Simulation summary

r2SCAN meta-GGA predicts that cubic Pd5Sn8 [Pm-3m] has a total magnetic moment of 0.00 μB/formula unit.

r2SCAN+U predicts that CaAg2O4 [I41/a] has a net moment per formula unit of 0.00 μB.

DFT (PBEsol) gives orthorhombic RuCrAs2 [Pmc21] (remark: another spin order may be lower) a total spin moment of 2.31 μB/formula unit.

r2SCAN meta-GGA predicts that tetragonal CuAl2AsSe2 [I-4m2] has a net magnetic moment of 0.00 μB per formula unit.

r2SCAN meta-GGA gives hexagonal ZrTa2SnC2 [P-6m2] a total magnetic moment per formula unit of 0.00 μB.

r2SCAN+U+rVV10 gives Cu5MgCl12 [C2/m] a total magnetic moment of 0.00 μB/formula unit.

r2SCAN meta-GGA gives BaPdO2 [Pnma] a total spin moment per formula unit of 0.00 μB.

r2SCAN+U predicts that rhombohedral Ti3V2Sb(PO4)6 [R3] has a net moment of 5.00 μB/formula unit.

r2SCAN+U predicts that BaLaMn2O6 [Fm-3m] has a net moment of 7.0 μB/formula unit.

r2SCAN meta-GGA gives trigonal Sr2MgH6 [P-3m1] a total spin moment of 0.00 μB per formula unit.

r2SCAN meta-GGA predicts that tetragonal BaCe2CoS5 [I4/mcm] has a net moment of 0.00 μB/formula unit.

r2SCAN+U+rVV10 gives tetragonal K2WBr2Cl4 [I4/m] a net magnetic moment of 0.00 μB per formula unit.

MS-PBEl predicts that cubic MnFeAs [F-43m] (remark: doubtful) has a net magnetisation of 2.00 μB per formula unit.

r2SCAN meta-GGA gives rhombohedral Ti6NbMo [R-3m] (remark: the magnetic order is undecided) a total magnetic moment per formula unit of 0.00 μB.

r2SCAN+rVV10 predicts that tetragonal MgZnS2 [I-42d] has a magnetic moment of 0.00 μB/formula unit.

HSE06 hybrid DFT predicts that trigonal CoAg3Cu2 [P3m1] (remark: another spin order may be lower) has a magnetic moment of 1.93 μB per formula unit.

PBE+U gives V2Ga4O9 [Pbam] (remark: another spin order may be lower) a total spin moment per formula unit of 4.00 μB.

optB86b-vdW gives La5Si3 [I4/mcm] a magnetic moment of 0.00 μB/formula unit.

r2SCAN+rVV10 predicts that orthorhombic YCl3 [Pnma] has a total spin moment of 0.00 μB per formula unit.

HSEsol predicts that monoclinic Mg7Cd8GeSe8S8 [Cm] has a total spin moment of 0.00 μB/formula unit.

r2SCAN+rVV10 gives orthorhombic MgAgAs [Pnma] a total spin moment of 0.00 μB per formula unit.

r2SCAN+rVV10 predicts that cubic RbCl3 [Pa-3] has a net magnetisation of 0.00 μB per formula unit.

r2SCAN+rVV10 predicts that tetragonal LiBaP [P4/nmm] has a magnetic moment of 0.00 μB per formula unit.

r2SCAN+rVV10 gives monoclinic Mn12As3PTe6 [Cm] a total magnetic moment per formula unit of 0.00 μB.

DFT (PBE) gives orthorhombic K2NiO2 [Immm] a total magnetic moment per formula unit of 0.00 μB.

HSE06+D3 predicts that monoclinic Mg2Sn2AsP3 [C2] has a net magnetisation of 0.00 μB per formula unit.

r2SCAN meta-GGA gives LuMn2P2 [I4/mmm] a net magnetic moment of 4.67 μB/formula unit.

r2SCAN meta-GGA predicts that monoclinic PuGe2 [C2/c] has a total magnetic moment of 0.00 μB/formula unit.

r2SCAN+rVV10 gives Y2Mn3P4 [Cmce] a magnetic moment per formula unit of 3.71 μB.

r2SCAN meta-GGA gives PuCo3B2 [P6/mmm] (remark: the magnetic order is undecided) a net magnetic moment of 0.00 μB per formula unit.

r2SCAN meta-GGA predicts that cubic W3Al [Pm-3n] has a net magnetisation of 0.00 μB per formula unit.

DFT-LDA predicts that orthorhombic PtCoNi4 [Pmmm] (remark: another spin order may be lower) has a total magnetic moment per formula unit of 4.51 μB.